Calculated properties

We ran DFT-PBEsol on PuSbTe (P4/nmm) and found that its unit cell volume (6 atoms) is 160.0 Å³ and its volume per atom is 26.67 Å³.